First-principles data

Task: estimate the PBEsol result for CoPtIr2Si4 (space group Pm, No. 6).
Answer: density 11.44 g/cm³, mean distance to the nearest neighbour 2.355 Å, lattice constant a 5.391 Å, lattice constant b 3.341 Å, lattice constant c 6.050 Å and β of the conventional cell 90.45 °

Task: estimate the r2SCAN result for CaMo2Al20 (space group Fd-3m, No. 227).
Answer: density 3.35 g/cm³, cohesive energy 3.87 eV/atom and states at Fermi level 0.393 per eV per atom

Q: What does r2SCAN give for NbAu2 (space group I4/mmm, No. 139)?
A: The density is 15.43 g/cm³, the cohesive energy is 4.57 eV/atom and the states at Fermi level is 0.61 per eV per atom.

Task: estimate the r2SCAN result for Zr5Ge3 (space group P6_3/mcm, No. 193).
Answer: density 7.05 g/cm³, energy above competing phases -13 meV/atom, cohesive energy 5.89 eV/atom and states at Fermi level 0.42 per eV per atom
In the lab, it shows a density of 7.29 g/cm³ (Mn5Si3 type, x-ray density).

Task: estimate the r2SCAN result for ZnSe.
Answer: density 5.27 g/cm³, energy above competing phases -527 meV/atom and cohesive energy 2.85 eV/atom
In experiments on it, the density is 5.26 g/cm³ (300 K) and the cohesive energy is 2.58 eV per atom.

Q: What does r2SCAN give for Ca16NiS15 (space group Im-3m, No. 229)?
A: The density is 2.66 g/cm³, the energy above competing phases is 53 meV/atom and the cohesive energy is 4.83 eV/atom.

Q: What does r²SCANh give for Mg7Zn16GeS24 (space group Pm, No. 6) (spin-paired calculation)?
A: The density is 3.43 g/cm³.

Q: What does r2SCAN give for NaIn2SbTe2 (space group I-4m2)?
A: The density is 4.644 g/cm³, the mean distance to the nearest neighbour is 2.867 Å, the lattice constant a is 4.599 Å, the lattice constant c is 21.29 Å and the mean distance from the Na site to its 4 nearest neighbours is 3.065 Å.

Q: What does r2SCAN give for SnSiGe5C (space group Cm)?
A: The density is 5.271 g/cm³, the mean distance to the nearest neighbour is 2.249 Å, the lattice constant a is 12.71 Å, the lattice constant b is 3.858 Å, the lattice constant c is 6.804 Å and the β of the conventional cell is 99.74 °.

Task: estimate the r²SCAN+rVV10 result for NiSn2Te3 (space group P4/mmm, No. 123).
Answer: density 6.58 g/cm³, energy above competing phases 249 meV/atom, cohesive energy 3.25 eV/atom and states at Fermi level 0.77 per eV per atom

Task: estimate the r2SCAN result for a-Ti58Mo24W6Si12 (at.%) (remark: a learned potential made the glass).
Answer: density 6.66 g/cm³

Q: What does r2SCAN give for Ca3CSe (space group Cm, No. 8)?
A: The density is 2.61 g/cm³, the energy above competing phases is 79 meV/atom, the cohesive energy is 4.22 eV/atom and the states at Fermi level is 0.35 per eV per atom.

Task: estimate the r2SCAN result for VFeNi2 (space group P4/mmm).
Answer: density 8.20 g/cm³

Q: What does r2SCAN give for V6MoCr (space group Cmmm, No. 65)?
A: The density is 7.03 g/cm³.

Q: What does rev-vdW-DF2 give for Sb3Te (space group Cmcm)?
A: The density is 6.53 g/cm³ and the states at Fermi level is 0.51 per eV per atom.

Task: estimate the r²SCAN+rVV10 result for ScAlSe3 (space group Ama2, No. 40) (remark: elastically unstable).
Answer: density 3.89 g/cm³

Task: estimate the r2SCAN result for SiC (space group P4_2/mnm, No. 136).
Answer: density 3.09 g/cm³, energy above competing phases 84 meV/atom and cohesive energy 6.36 eV/atom
As measured, SiC (6H, P63mc) has a density of 3210 kg/m³ (300 K). As measured, SiC (phase not stated) has a cohesive energy of 283 kcal/mol, or 6.14 eV per atom (heat of vaporization).

Task: estimate the r²SCAN+rVV10 result for GeS4 (space group P1, No. 1) (spin-paired calculation).
Answer: density 2.68 g/cm³ and cohesive energy 3.49 eV/atom

Task: estimate the r2SCAN result for MnGe2 (space group C2/m, No. 12).
Answer: density 6.82 g/cm³

Q: What does r²SCAN+rVV10 give for non-crystalline (TiO2)0.675(Nb2O5)0.25(HfO2)0.075 (remark: a learned potential made the glass)?
A: The density is 4.55 g/cm³.

Task: estimate the r2SCAN result for a-Fe58Cr32B10 (at.%) (remark: a learned potential made the glass).
Answer: density 7.113 g/cm³, mean coordination 12.505, mean bond length 2.572 Å and formation energy 0.240 eV/atom

Task: estimate the r2SCAN result for D03 Cu3Sn.
Answer: density 9.13 g/cm³, energy above competing phases 89 meV/atom, cohesive energy 3.65 eV/atom and states at Fermi level 0.20 per eV per atom
When Cu3Sn (phase not stated) is measured, the density is 8.9 g/cm³ (298 K).

Task: estimate the PBEsol result for SrCd2SnSi (space group I4mm, No. 107).
Answer: density 6.191 g/cm³, mean distance to the nearest neighbour 2.833 Å, lattice constant a 4.601 Å, lattice constant c 11.64 Å and mean distance from the Cd site to its 8 nearest neighbours 3.029 Å

Task: estimate the r²SCAN+rVV10 result for Na2Si4O9 (space group P-1).
Answer: density 2.48 g/cm³, energy above competing phases 34 meV/atom and cohesive energy 5.99 eV/atom
Experimentally, Na2Si4O9 (ertixiite, Pa-3) has a density of 2.35 g/cm³.

Q: What does r2SCAN give for a-W71Al29 (at.%) (remark: a learned potential made the glass; some cells are partly ordered)?
A: The density is 14.4 g/cm³.

Q: What does r2SCAN give for BaSrV4N8 (space group P-31m, No. 162)?
A: The density is 4.35 g/cm³, the energy above competing phases is -34 meV/atom and the cohesive energy is 5.54 eV/atom.

Q: What does r²SCAN+rVV10 give for W2MoSe6 (space group P-6m2, No. 187)?
A: The density is 8.13 g/cm³.

Task: estimate the HSE06 result for Rb2AuCl (space group R3m, No. 160).
Answer: density 4.112 g/cm³, mean distance to the nearest neighbour 3.410 Å, lattice constant a 4.713 Å, lattice constant c 25.40 Å and mean distance from the Cl site to its 6 nearest neighbours 3.378 Å

Q: What does r²SCAN+rVV10 give for NaGeTaO5 (space group C2/c, No. 15)?
A: The density is 5.85 g/cm³, the energy above competing phases is 17 meV/atom and the cohesive energy is 5.98 eV/atom.

Q: What does r2SCAN give for AlRuO4 (space group P2_1/c, No. 14)?
A: The density is 5.43 g/cm³, the energy above competing phases is 7 meV/atom and the cohesive energy is 5.53 eV/atom.

Q: What does r²SCAN+rVV10 give for amorphous Si91Zr9 oxynitride with 39% N (remark: a learned potential made the glass)?
A: The density is 2.86 g/cm³.

Q: What does r2SCAN give for RuIr7 (space group Fm-3m, No. 225)?
A: The density is 21.26 g/cm³, the energy above competing phases is 6 meV/atom, the cohesive energy is 7.05 eV/atom and the states at Fermi level is 0.83 per eV per atom.